Computed values

Pt1 Sr2 Zn1 (P21/m) was studied in r2SCAN+SOC, where its volume of the conventional unit cell equals 228.3 Å³, its number of formula units Z equals 2 and its volume per atom equals 28.54 Å³.